Computed values

formula; symmetry; case; functional; remark; result
Pm-3m NbO(110) on Pm-3m LaAlO3(110); -; -; r2SCAN+rVV10; -; "shortest film–substrate distance 1.83 Å; interface dipole barrier -0.229 eV"
monoclinic LiY2NbO6; P21/c, monoclinic; -; r2SCAN shifted to the HSE06 gap; -; "refractive index in the long-wavelength limit 2.05; high-frequency dielectric constant ε_∞ 4.21; refractive index at 589 nm 2.09; optical birefringence (λ → ∞) 0.052; optical anisotropy Δn (589 nm) 0.056; V_d 34"
monoclinic K3La2HoTe6; C2/m, monoclinic; -; r2SCAN+rVV10 shifted to the HSE06 gap; -; "refractive index in the long-wavelength limit 2.46; high-frequency dielectric constant ε_∞ 6.03; refractive index at 589 nm 2.74; optical birefringence (λ → ∞) 0.164; optical anisotropy Δn (589 nm) 0.280; lowest photon energy with direct absorption coefficient α_dir ≥ 1 μm⁻¹ 2.77 eV"
hexagonal HoAl3C3; P63/mmc, hexagonal; -; r2SCAN; -; "G 149 GPa; modulus of elasticity 347 GPa; Poisson ratio 0.16; mass per unit volume 5.39 g/cm3; bulk modulus of elasticity 170 GPa; universal elastic anisotropy index 0.02"
alpha-PbO2-type SnO2; -; substitutional carbon impurity at the oxygen site (CO); r2SCAN with HSE06 band edges; further charges may be stable; "zero-phonon energy for hole capture at a centre of charge +2 1.64 eV; E_rel (h⁺ capture at q = +2) 0.98 eV; mean phonon energy of the q → q + 1 hole-capture transition with q = +2 96 meV; HR factor S, lower limit (h⁺ capture, charge state +2) 10.3"
hexagonal BaCoSiO4; P63, hexagonal; -; r2SCAN+U; -; "mean atoms-in-molecules (AIM) basin volume for Ba 24.9 Å^3; mean atoms-in-molecules (AIM) basin volume for Co 11.6 Å^3; mean atoms-in-molecules (AIM) basin volume for Si 2.8 Å^3; mean atoms-in-molecules (AIM) basin volume for O 16.3 Å^3"
monoclinic Na3ReCl7; Cm, monoclinic; -; r2SCAN+rVV10; -; "mean atoms-in-molecules (AIM) basin volume for Na 9.7 Å^3; mean atoms-in-molecules (AIM) basin volume for Re 13.4 Å^3; mean atoms-in-molecules (AIM) basin volume for Cl 32.8 Å^3"
super-Cmcm InSb; -; -; PBEsol + SOC; -; "plasma energy ħω_p along a 6.8 eV; plasma energy ħω_p in the b direction 6.0 eV; c-axis plasma frequency 4.4 eV"